DFT results

When Cs4SrS3 (space group #36) is calculated with r2SCAN, the total magnetic moment per formula unit is 0.00 μB.
When Ti3SiN (space group Cmcm) is calculated with LDA, the net magnetic moment is 0.00 μB/formula unit.
We ran r²SCAN+rVV10 on CeS4Cl4 (space group #2) and found that its net moment per formula unit is 0.47 μB.
When LiCo2AlO4 (space group #65) is calculated with r²SCAN+U, the magnetic moment is 0.00 μB per formula unit.
When ErBO3 (space group C2/c) is calculated with HSE06 (remark: 4f moments left out), the magnetic moment is 0.00 μB/formula unit.
When Sr3MgSiP4 (space group #5) is calculated with r2SCAN, the magnetic moment is 0.00 μB/formula unit.
When Y2ZrNi3Si3 (space group #187) is calculated with r2SCAN, the net moment per formula unit is 0.00 μB.
When Bi2NpO6Cl (space group #164) is calculated with r²SCAN+rVV10, the total magnetic moment per formula unit is 0.00 μB.
We ran HSEsol on 1T-nickel ditelluride and found that its total spin moment is 0.35 μB/formula unit.
We ran PBEsol on TiMo3C4 (space group #187) (remark: another spin order may be lower) and found that its total spin moment is 0.69 μB per formula unit.
When NbPSe (space group Immm) is calculated with r²SCAN+rVV10, the magnetic moment is 0.00 μB/formula unit.
We ran BEEF-vdW on Gd2ScInO (space group P4/mmm) (remark: not the ground state) and found that its magnetic moment is 14.16 μB/formula unit.